Calculations on Sr2Au4GeSb3 (P-4m2) with r2SCAN+rVV10 yield a wavelength of the dip in reflectivity of 420 nm and a reflectance at the dip minimum of 44 %. Calculations on Mo$_2$Ni$_3$Ge (molybdenum nickel germanide) (P6$_3$/mmc) with r²SCAN yield a n(Mo 4d) per atom summed over filled states of 5.3, an occupied Mo 4d band center relative to the Fermi level of -2.39 eV, a n(Ni 3d) per atom summed over filled states of 8.8, an occupied Ni 3d band center relative to the Fermi level of -2.41 eV, a n(Ge 4s) per atom summed over filled states of 1.3 and an occupied Ge 4s band center relative to the Fermi level of -10.16 eV. Calculations on intermetallic MgCo$_2$Ga$_2$ (P4/m) with r²SCAN yield a calculated E$_{gap}$ of 0.40 eV. Calculations on LuCrO$_3$ (lutetium chromium oxide) (Pnma) (temp. 600 K) with r2SCAN+U yield a 50% thermal conductivity accumulation frequency of 61 cm^-1 and a 90% thermal conductivity accumulation frequency of 284 cm^-1. With r2SCAN+U, we obtain for NiCr15O24 (R3) a calculated E$_{gap}$ of 0.00 eV. Calculations on TiTa2Mo (P4/mmm) with PBEsol yield a density of states within about 0.2 eV of the Fermi energy of 1.358 states/eV per atom, a Fermi-surface average of v$_F$ of 3.939 10⁵ m/s, a Hill shear modulus of 37.07 GPa, a Hill Young's modulus E$_H$ of 104.3 GPa, a ΔE relative to Immm of 10.98 meV atom⁻¹ and a Poisson's ratio (Hill) of 0.407. Calculations on LaZrNi$_2$As$_2$ (lanthanum zirconium nickel arsenide) (P$\bar{3}$m1) with r²SCAN yield a ρ × λ (worst axis) of 25.4 ×10⁻¹⁶ Ω m². Calculations on the stannite Cu$_2$CdGeTe$_4$(001)/zinc-blende ZnTe(100) heterointerface with r2SCAN+rVV10 with HSE06 band edges yield a hole barrier from the film into the substrate of -0.172 eV and an electron barrier from the substrate into the film of -1.68 eV. With r2SCAN with HSE06 band edges, we obtain for Sc vacancy in Sc11Nb3O24 (P1) (site 1a at 0.02 0.8 0.68) a number of singly occupied orbitals in the +3 charge state of 0.00, a number of singly occupied orbitals in the +2 charge state of 1, a number of singly occupied orbitals in the 0 charge state of 1, a number of singly occupied orbitals in the -1 charge state of 0.00 and a number of singly occupied orbitals in the -3 charge state of 0.00. Calculations on P63/mmc Zr(0001) on Pm-3m SrTiO3(100) with r2SCAN+rVV10 (remark: this method failed a lab check: work of separation) yield a work of separation of 2.94 J/m^2. Calculations on intermetallic MgNi$_4$Zn$_3$ (P4/mmm) with r²SCAN yield a volume per atom of 12.0 Å3/atom. With r²SCAN, we obtain for Cr$_2$Sc$_2$Ba$_3$As$_2$O$_5$ (I4/mmm) a volume scaling exponent of the magnetic moment of 0.46 and a hydrostatic bulk modulus of 82.9 GPa.